r²SCAN+SOC gives Co1 Ga1 Li1 Nb1 (F-43m, No. 216) a valence spin splitting of 32 meV, a conduction spin splitting of 0.00 meV and a conduction spin splitting coefficient α of 0.05 eV Å.
r2SCAN meta-GGA predicts that Ba5 Sr24 (R3m, No. 160) has a magnetic moment of 0.00 μB/atom.
r2SCAN meta-GGA gives Cu3 Mg4 (P6/mmm, No. 191) an elastic constant (C11) of 150 GPa, an elastic constant (C12) of 60.0 GPa, an elastic constant (C13) of 24.9 GPa, an elastic constant (C33) of 126 GPa and an elastic constant (C44) of 32.1 GPa.
HSE06 hybrid DFT gives In on Hf's site next to La on Hf's site in monoclinic HfO2 (P21/c) a binding energy (positive if they attract) (In_Hf(-1) + La_Hf(-1) → In_Hf–La_Hf(-2)) of -0.09 eV.
r2SCAN meta-GGA gives Br1 K3 Mo2 O7 (P6₃/mmc, No. 194) an elastic constant (C11) of 40.5 GPa, an elastic constant (C12) of 17.5 GPa, an elastic constant (C13) of 18.4 GPa, an elastic constant (C33) of 91.0 GPa and an elastic constant (C44) of 10.2 GPa.
r2SCAN meta-GGA predicts that CrB-type molybdenum monoboride (+1% biaxial strain in the (010) plane, other dimensions held) has a lowest optical phonon at the zone centre (negative if imaginary) of 192.6 cm⁻¹.
r2SCAN meta-GGA predicts that ZrNb2Ga4 (I4/mmm) has a field gradient Vzz (Zr) of 7.94 ×10²¹ V/m², a field gradient's asymmetry (Zr) of 0.00, a quadrupole coupling size (Zr) of 33.8 MHz, a highest NQR line (Zr) of 10.1 MHz, a field gradient Vzz (Nb) of -8.88 ×10²¹ V/m² and a field gradient's asymmetry (Nb) of 0.00.
r²SCAN+U predicts that Ba1 O18 V13 (P1, No. 1) has a distance to the next valence band of its spin of 0.01 eV.
r2SCAN meta-GGA predicts that K1 N2 Pa1 (R-3m, No. 166) has an energy above hull of 0.0 meV/atom, a cohesive energy of 5.61 eV/atom, a density of 6.92 g/cm³ and a formation energy with spin-orbit coupling of -1.433 eV/atom.
r²SCAN+rVV10 shifted to the HSE06 gap gives CaMgBr4 (C2/m) an onset of direct absorption at 1 per μm of 5.45 eV, a calculated onset above band gap of 0.15 eV, an onset of direct absorption at 10 per μm of 6.20 eV, a direct absorption at 589 nm of 0.00 per μm and an efficiency of an ideal solar cell 0.5 μm thick by direct absorption of 0.0 %.
r2SCAN meta-GGA gives Ga3 Ti5 Zn1 (P6₃/mcm, No. 193) a resistivity times mean free path along worst axis of 48.0 ×10⁻¹⁶ Ω m².
r²SCAN+rVV10 predicts that As1 Ba6 P2 (C2/m, No. 12) has a nearest neighbours (Ba–P) of 3.18 Å and a nearest neighbours (Ba–As) of 3.23 Å.